Y8MoSi7O28 (Cm) / r²SCAN0 / density 4.17 g/cm3 / energy above the convex hull of competing phases 28 meV/atom
Br6 Ca1 Na2 Pb1 (R3) / DFT-PBEsol (remark: doubtful) / direction-averaged hole mass m<sub>h</sub> (harmonic mean) 2.105 m₀
As3 Ge3 Ti10 (P-62m) / DFT-r2SCAN / Re ε<sub>r</sub> at 633 nm wavelength 0.94 / dielectric loss factor ε″ at 633 nm wavelength 16
B20 CoGe (P213) / DFT-r2SCAN / density 9.05 g/cm3 / E<sub>coh</sub> per atom 4.32 eV atom⁻¹ / density of states at the Fermi level 0.25 per eV per atom [expt.: CoGe (Ni3Sn4 type, C2/m): density = 8.24 g/cm³ (pycnometric)]
H2 Mg7 O16 Si4 (C2) / DFT (LDA) (remark: in the model cell's axes, which needn't be the real crystal's) / C11 276 GPa / C12 75.1 GPa / C13 97.4 GPa / C33 296 GPa / C44 93.8 GPa / C66 88.4 GPa
C<sub>12</sub>H<sub>9</sub>GdN<sub>2</sub>O<sub>8</sub> (Cc) / r²SCAN+rVV10 / average Bader charge of N -1.34 e / average Bader charge of H 0.40 e / average Bader charge of Gd 2.28 e / average Bader charge of C 0.58 e / average Bader charge of O -1.27 e
In2 S3 (C2/c) / DFT-r2SCAN / lowest optical phonon frequency at Γ (imaginary shown as negative) 27.57 cm-1
P2 S1 Te2 (R-3m) / HSE06+D3(BJ) (remark: without LO-TO splitting) / highest-frequency Γ mode without LO–TO splitting 361 cm-1
NiAs-type ScTe(10-10) slab (P6<sub>3</sub>/mmc) / DFT-r2SCAN / specific surface energy 0.64 J m-2
Al1 Ge4 Ni15 (P4/mmm) / DFT-r2SCAN / average Bader charge of Ni -0.20 e / average Bader charge of Al 2.05 e / average Bader charge of Ge 0.22 e
C1 Cs2 O3 (P2<sub>1</sub>/c) / MACE-MPA-0 (a learned potential that was trained on PBE), at its own relaxed structure and not DFT's / formation enthalpy -1.68 eV atom⁻¹ [expt.: formation enthalpy = -1139.7 kJ/mol, or -1.9687 eV/atom (298 K)]
Hf1 O6 Sr2 Tc1 (Fm-3m) / DFT-r2SCAN / valence-band separation E<sub>v1</sub> − E<sub>v2</sub> within the VBM spin channel 0.40 eV
Se-Ge-As glass (31 at.% Ge and 8 at.% As, balance Se) / r²SCAN+D3 (remark: a learned potential made the glass) / E<sub>form</sub> -0.153 eV atom⁻¹
Ge1 Hg1 Se1 (C2/m) / HSE06 with spin–orbit coupling / Seebeck coeff. (intrinsic, 3rd most conductive direction, 300 K) -40 μV/K / Seebeck coeff. (intrinsic, 3rd most conductive direction, 600 K) -56 μV/K / Seebeck coeff. (intrinsic, 3rd most conductive direction, 900 K) -64 μV/K
Al2 As1 Sb1 (Pmm2) / DFT-PBEsol / bulk modulus B 61 GPa
WCuPtNi (I-4m2) / DFT-r2SCAN / ρλ figure of merit for basal-plane transport 9.234 10⁻¹⁶ Ω m² / bulk resistivity × MFP, c direction 29.54 10⁻¹⁶ Ω m²
Al4 Ge2 Mo3 (C2) / DFT-r2SCAN / imaginary part of the dielectric constant due to interband transitions at 0.5 eV 25 / imaginary part of the dielectric constant due to interband transitions at 0.75 eV 24 / imaginary part of the dielectric constant due to interband transitions at 1 eV 28 / imaginary part of the dielectric constant due to interband transitions at 1.25 eV 21 / imaginary part of the dielectric constant due to interband transitions at 1.5 eV 18 / imaginary part of the dielectric constant due to interband transitions at 2 eV 16
hcp Au (P63/mmc) / optB88-vdW / density of electronic states g(E) within roughly 0.4 eV on either side of the Fermi level 0.324 states/eV per atom
Cu1 F6 Ir1(010) slab (P-1), terminated by F over 2 F, from the bulk band edges / DFT-HSE06 / surface electron affinity (EA) 6.85 eV
Cu<sub>2</sub>ZnSiTe<sub>4</sub>(001) (I-42m) covered by MoTe<sub>2</sub>(0001) (P6<sub>3</sub>/mmc) / r²SCAN+rVV10 / work per unit area to separate the interface into two free surfaces 0.371 J m-2 / shortest interatomic distance across the interface 2.59 angstrom / interface dipole Δ -0.376 eV
C<sub>11</sub>H<sub>14</sub>BrNO<sub>2</sub> (P-1) / r²SCAN+rVV10 / d<sub>NN</sub>(C–Br) 1.91 angstrom
As16 S17(001) slab (P1) / r²SCAN+rVV10 / specific surface energy 0.15 J m-2
Mg(0001) on Hf-ended SrHfO3(101) (orthorhombic perovskite structure) / r²SCAN+rVV10 / interfacial separation 2.07 angstrom
P4/nmm PrOCl(001) on I-42d CuInTe2(001) / r²SCAN+rVV10 with HSE06 band edges (remark: 4f levels left out) / valence band offset ΔE<sub>v</sub> (positive if lower in the substrate) -2.48 eV / conduction band offset ΔE<sub>c</sub> (positive if lower in the substrate) 2.58 eV
MnFe2Ga3 (C2/m) / DFT-r2SCAN / magnetic moment per atom 0.00 μB/atom
Rb2LiMnBr6 (P-3m1) / DFT-r2SCAN / θ<sub>CW</sub> 289 K
S1 Se3 Zn4 (R3m) / r²SCAN with spin–orbit coupling / Seebeck coefficient at zero doping and 900 K with 1/τ(E) ∝ DOS(E) -1007 μV/K
Y2PdGa12 (P4/nbm) / DFT-r2SCAN / DOS(E<sub>F</sub>) 0.24 per eV per atom
Cu(110) (Fm-3m) covered by TbZn(110) (Pm-3m), fit 2 / r²SCAN+rVV10 / work per unit area to separate the interface into two free surfaces 3.19 J m-2 / shortest interatomic distance across the interface 2.49 angstrom / CPD -0.853 eV
La1 Sn7 Y2 (Cmmm) / DFT-r2SCAN / lanthanum 5d density of states at the Fermi energy per eV per lanthanum atom 0.38 / lanthanum 4f density of states at the Fermi energy per eV per lanthanum atom 0.12 / yttrium 4d density of states at the Fermi energy per eV per yttrium atom 0.43 / tin 5s density of states at the Fermi energy per eV per tin atom 0.050 / tin 5p density of states at the Fermi energy per eV per tin atom 0.27
Cu1 In2 Mn1 Te4 (I-42m) / r²SCAN+rVV10 / ρ × λ (worst axis) 46.6 ×10⁻¹⁶ Ω m² / degree of transport spin polarisation -22 %
VNi2Al3 (P4/mmm) / DFT-r2SCAN / Re ε<sub>r</sub> at 633 nm wavelength -3.3 / dielectric loss factor ε″ at 633 nm wavelength 20